Computed values

Within PET-OMat-S (machine-learned potential), Ni2CuGa [P4/mmm, no. 123] is found to have a bulk modulus of 166 GPa. Within r2SCAN with HSE06 band edges, S_i in calcium indium sulfide (CaIn2S4) [Cccm, no. 66] (remark: further charges may be stable) is found to have a zero phonon line (electron capture at charge +2) of 2.16 eV, a relaxation energy (electron capture at charge +2) of 1.74 eV, a mean phonon energy (electron capture at charge +2) of 23 meV, a lower bound on the Huang Rhys factor (electron capture at charge +2) of 76.7 and a classical barrier to nonradiative capture (electron capture at charge +2) of 0.03 eV. Within optB88-vdW, BaSrSbI [R3m, no. 160] is found to have a lowest optical phonon at the zone centre (negative if imaginary) of 53.31 cm⁻¹. Mn3Hg3S4Te2 [P3m1, no. 156] (lattice fixed to that of Zn3Hg3S4Te2) was studied in hybrid DFT (HSE06), where its net moment equals 1.2 μB per atom. Within hybrid DFT (HSE06), F on O's site next to Sn on Ga's site in InGaZnO4 [P2/m] (an ordered alloy) is found to have a net spin moment (charge +2) of 0 μB and a net spin moment (charge 0) of 0 μB. Ta5Au6C4 [P-3m1, no. 164] was studied in DFT (r2SCAN), where its net moment equals 0.0 μB per atom. Within DFT (r2SCAN), Sr2Cu2HfS5 [C2/m] (at 300 K) is found to have a median speed (heat carriers along the worst direction) of 1.6 km/s and a median lifetime (heat carriers along the worst direction) of 11 ps. Within DFT (r2SCAN), NbVW2 [Cmmm, no. 65] is found to have a lattice constant a of 3.158 Å, a lattice constant b of 4.510 Å, a lattice constant c of 8.807 Å, a density of 13.54 g/cm³ and a mean distance to the nearest neighbour of 2.645 Å. Within DFT (r2SCAN), La3Rh2Zn [P4/mmm, no. 123] is found to have a permittivity at 633 nm (ε1) of 3.1 and a permittivity at 633 nm (ε2) of 17. Hole carriers in lead orthosilicate (Pb2SiO4) [P-1, no. 2] was studied in HSE06+SOC, where its Seebeck coefficient at 300 K (doping 1e+18 per cm³) equals 576 μV/K, its Seebeck coefficient at 300 K (doping 1e+19 per cm³) equals 379 μV/K, its Seebeck coefficient at 300 K (doping 1e+20 per cm³) equals 194 μV/K and its Seebeck coefficient at 300 K (doping 1e+21 per cm³) equals 67 μV/K. Within AM05, WCrSi4C6 [P3m1, no. 156] ((0001) plane strained biaxially by +2.4%) is found to have a density of states within about 0.4 eV of the Fermi level of 0.260 states/eV per atom, a spin polarisation near the Fermi level of 15.58 % and a largest spin moment on one atom of 1.632 μB. BaAg6O4 [Pnna, no. 52] was studied in DFT (r2SCAN), where its energy of formation equals -0.7 eV per atom. Within r2SCAN+rVV10, Rb4LuSbCl12 [P4/mmm, no. 123] is found to have a mean Bader charge (Rb) of 0.88 e, a mean Bader charge (Lu) of 2.11 e, a mean Bader charge (Sb) of 2.33 e and a mean Bader charge (Cl) of -0.66 e. CdZnSe2 [I-42d] was studied in DFT (r2SCAN), where its volume equals 26 Å³ per atom. LiLu4MgPt4Bi5 [P3m1, no. 156] was studied in DFT (r2SCAN), where its density equals 11.47 g/cm³, its energy above competing phases equals 55 meV/atom, its cohesive energy equals 4.58 eV/atom and its states at Fermi level equals 0.028 per eV per atom. Holes in NdCdGa [P-62m] was studied in r2SCAN+SOC (remark: The undoped crystal's own electrons and holes change the coefficient by 10 μV/K or more up to 10²⁰ per cm³ at 300 K, up to 10²¹ at 600 K and up to 10²¹ at 900 K, and the second set's often at heavier doping and lower temperature too. Those values, of which some even have their sign reversed, hang on the overlap, and on giving electrons and holes the same relaxation time. r2SCAN can close a real gap. In the DFT code and without spin-orbit coupling, HSE06 gives these bands no gap), where its Seebeck coefficient at 900 K (doping 1e+18 per cm³) equals -24 μV/K, its Seebeck coefficient at 900 K (doping 1e+19 per cm³) equals -23 μV/K, its Seebeck coefficient at 900 K (doping 1e+20 per cm³) equals -18 μV/K and its Seebeck coefficient at 900 K (doping 1e+21 per cm³) equals 41 μV/K.